DFT results

Cu2CdSiSe3S in Cm, no. 8, H_{i} defect, in the growth regime where the defect forms most readily | r2SCAN with HSE06 band edges | formation energy (EF = Eg/2) 1.83 eV
zircon lutetium vanadate, under biaxial strain of -1.5% in the (001) plane | HSE06 | out-of-plane strain ε⊥ for the (001) orientation 0.922 %
SrAg2SnS4 in I222, no. 23, hole transport | r2SCAN with spin–orbit coupling (remark: The undoped crystal's own electrons and holes change the coefficient by 10 μV/K or more up to 10¹⁸ per cm³ at 600 K and up to 10¹⁹ at 900 K, and the second set's often at heavier doping and lower temperature too. Those values hang on the gap, and on giving electrons and holes the same relaxation time. r2SCAN usually makes a gap too narrow. HSE06 gives these bands a gap of 1.11 eV) | Seebeck coefficient at 300 K and a carrier concentration of 1e+18 cm⁻³ 402 uV/K | Seebeck coefficient at 300 K and a carrier concentration of 1e+19 cm⁻³ 212 uV/K | Seebeck coefficient at 300 K and a carrier concentration of 1e+20 cm⁻³ 69 uV/K
NiPdZn4 in C2/m, no. 12 | r2SCAN | computed band gap 0.00 eV
strontium metavanadate in C2/m, no. 12, at the lattice parameters of BaV2O6 | HSE06 | lowest zone-centre optic mode frequency (negative when imaginary) 88.84 cm-1
Zn2GeSiSb3As in P1 | PBEsol | volume per atom 26.0 Å3/atom
InSbTe3 in P2/m, no. 10 | LDA (remark: doubtful: it includes the strain energy of another functional's geometry) | In2Te3–Sb2Te3 mixing energy (R-3m endmembers as reference) 0.055 meV per atom
BaPb2S3 in Immm, no. 71 | r2SCAN+rVV10 | E above hull 10 meV per atom | cohesive energy 4.20 eV per atom | calculated density 6.33 g/cm³ | ΔEf with SOC -1.170 eV per atom
LuHf3Be4Ge3Si in P-6m2, no. 187, (20-21) surface plane | r2SCAN | γ_surf 1.77 J m-2
Cs3Pb2NpS6 in C2/m | r2SCAN+rVV10 | electric field gradient Vzz at Pb 1.41 ×10²¹ V/m² | (Vxx − Vyy)/Vzz at the Pb site 0.69
Cu2SbTe in Amm2, no. 38 | PBEsol | DOS near EF (about ±0.2 eV) 0.394 states/eV per atom | average band velocity magnitude at EF 7.460 10⁵ m/s | G_Hill 25.65 GPa | aggregate Young's modulus Y (VRH) 67.51 GPa | direction-averaged Drude plasma frequency 6.074 eV | mean ρ0 × λ over crystal directions 12.42 10⁻¹⁶ Ω m²
NiIrGe2 in Pmn2_1, no. 31 | r2SCAN (remark: metallic, and in good metals electrons carry most of the heat) | bulk/shear modulus ratio 1.98 | longitudinal acoustic velocity 5.02 km s⁻¹ | sound velocity vT (shear mode) 2.76 km s⁻¹ | Debye-averaged speed of sound 3.07 km s⁻¹ | TD 374 K | minimal lattice thermal conductivity (k_min) 0.98 W/(m K)
SrMgSn2O6 in P4_2/nmc, no. 137 | r2SCAN+rVV10 | calculated density 6.13 g/cm³ | signed distance to the hull of all other phases (positive above) 48 meV per atom | cohesive energy 5.18 eV per atom
Sr4IrO6 in R-3c | PBEsol+U (remark: without LO-TO splitting) | top zone-centre optical mode 581 cm-1
LaFe2SnO6 in P1, no. 1, calculated at 600 K | r2SCAN+U | lattice thermal conductivity along the a axis 2.6 W/(m K) | lattice thermal conductivity along [010] 2.5 W/(m K) | lattice thermal conductivity along the c axis 2.2 W/(m K)
normal spinel magnesium aluminium oxide | r2SCAN | cell parameter a 8.078 Å | calculated density 3.585 g/cm³ | average nearest-neighbor distance 1.919 Å | shortest O–X distance (X in the first shell) 1.916 Å | maximum first-shell bond length around oxygen 1.939 Å [experimental value: a = 8.08 Å (fcc, 298 K), density 3.6 g/cm³ (spinel, 298 K)]
LiAu2F4 in Fd-3m, no. 227 | PBEsol | volume per atom 14.0 Å3/atom
Sr3Ga3Ge2NbO14 in P321, electrons | HSE06 with spin–orbit coupling | Seebeck coefficient at 900 K and a carrier concentration of 1e+18 cm⁻³ -678 uV/K | Seebeck coefficient at 900 K and a carrier concentration of 1e+19 cm⁻³ -480 uV/K | Seebeck coefficient at 900 K and a carrier concentration of 1e+20 cm⁻³ -286 uV/K | Seebeck coefficient at 900 K and a carrier concentration of 1e+21 cm⁻³ -114 uV/K
beta-barium aluminum pentafluoride, V_{F} defect, 4e site, x = 0.43, y = 0.62, z = 0.45, in the growth limit that most favours the defect | r2SCAN with HSE06 band edges | E_f(q = +1, EF = E_VBM) -5.68 eV | E_f(q = 0, EF = E_VBM) 1.74 eV | E_f(q = -1, EF = E_VBM) 9.98 eV
YIn3Se4 in R-3m, no. 166 | r2SCAN+rVV10 | C11 77.1 GPa | C12 29.0 GPa | C13 31.7 GPa | C33 66.9 GPa | C44 23.6 GPa | C14 -8.1 GPa
cubic ruthenium aluminide (110)/perovskite yttrium chromite (100) | r2SCAN+rVV10 (remark: this method failed a lab check: work of separation) | ideal work of separation (W_sep) 2.07 J m-2
Rb3DySc2Se6 in C2/m | r2SCAN+rVV10 | electric field gradient Vzz at Sc 0.25 ×10²¹ V/m² | (Vxx − Vyy)/Vzz at the Sc site 0.23 | absolute value of the nuclear quadrupole coupling constant of scandium 1.32 MHz | Sc NQR frequency ν_NQR (highest line) 0.280 MHz
Ir5Ni in Cmmm, on the lattice of Co5Ni | LDA | DOS near EF (about ±0.2 eV) 0.863 states/eV per atom
ScGe3O6H3 in R3m, no. 160 | TPSS (remark: doubtful) | hole eff. mass (directional harmonic avg.) 4.323 m₀
Tl3BSe3 in P2_1/m, no. 11, free carriers (electrons) | HSE06 with spin–orbit coupling | Seebeck coefficient at 300 K and a carrier concentration of 1e+18 cm⁻³ -460 uV/K | Seebeck coefficient at 300 K and a carrier concentration of 1e+19 cm⁻³ -272 uV/K | Seebeck coefficient at 300 K and a carrier concentration of 1e+20 cm⁻³ -118 uV/K | Seebeck coefficient at 300 K and a carrier concentration of 1e+21 cm⁻³ -27 uV/K
TaRh in P4/mmm, on the lattice of TaPt | LDA | lowest zone-centre optic mode frequency (negative when imaginary) 125.1 cm-1
NiGa2 in I4/mmm, no. 139 | r2SCAN | resistivity temperature coefficient α at 300 K 0.36 % per K | electrical resistivity at 77 K 1.6 μΩ-cm | lowest 8 nm nanowire resistivity among the three axes at 300 K 17 μΩ-cm | current-weighted carrier mean free path ℓ (300 K) 11 nm | Drude scattering time τ at 300 K 11 fs | Wiedemann–Franz electronic thermal conductivity at 300 K 76 W/(m K)
TiTaMg2 in P4/mmm, no. 123 | HSE06 | net magnetization 0.44 μB per atom
Ca4SbAsO in I4mm, no. 107 | r2SCAN with spin–orbit coupling | undoped conductivity σ along lattice vector a divided by scattering time τ at 900 K 0.0012 ×10¹⁸ per Ω m s | intrinsic c-axis conductivity normalised by the relaxation time τ at 900 K 0.00027 ×10¹⁸ per Ω m s
ThPt2B2C in I4/mmm, no. 139 | r2SCAN | electric field gradient Vzz at Th 4.02 ×10²¹ V/m² | (Vxx − Vyy)/Vzz at the Th site 0.00 | absolute value of the nuclear quadrupole coupling constant of thorium 302 MHz | Th NQR frequency ν_NQR (highest line) 90.7 MHz | electric field gradient Vzz at B -1.73 ×10²¹ V/m² | (Vxx − Vyy)/Vzz at the B site 0.00
CuMgMn3O8 in Cm, no. 8 | r2SCAN+U and HSE06 (remark: signs depend on the cell's orientation) | piezo constant e11 0.04 C m⁻² | piezo constant e12 0.37 C m⁻² | piezo constant e13 0.16 C m⁻² | piezo constant e15 0.09 C m⁻² | piezo constant e24 -0.01 C m⁻² | piezo constant e26 0.17 C m⁻²
Sr2LaBiO6 in P21/c | HSE06 | computed band gap 3.49 eV